First-principles data

NbSe₂ [P6₃mc, No. 186]; vdW-DF2; volume of the conventional unit cell 300.7 Å³; number of atoms in the cell 12; volume per atom 25.06 Å³
Ru₅Pt₃ [C2/m, No. 12]; SevenNet-0 (machine-learned potential); unit-cell volume 234.4 Å³; number of formula units Z 2; volume per atom 14.65 Å³
CuAg₆Sb₂ [P6̄2m, No. 189]; DFT-PBEsol; volume of the conventional unit cell 169.8 Å³; number of atoms in the cell 9
WMoS₄ [Cmm2, No. 35]; r2SCAN+rVV10; cell volume 220.5 Å³; number of formula units Z 2
ScIn₃S₆ [R3, No. 146]; DFT-r2SCAN; conventional cell volume (hexagonal axes) 661.4 Å³; number of formula units Z 3
CaPb₂WO₆ [C2/m, No. 12]; DFT-HSE06; cell volume V 284.8 Å³; number of formula units Z 2; volume per atom 14.24 Å³
Ag₄Fe₂Sn₂Se₇S [Pm, No. 6]; CHGNet 0.3.0 (machine-learned potential); unit cell volume 420.7 Å³; number of formula units Z 1
Fe₅CoPt₄ [Pmmm, No. 47]; DFT-PBEsol; unit-cell volume 129.4 Å³; number of atoms in the cell 10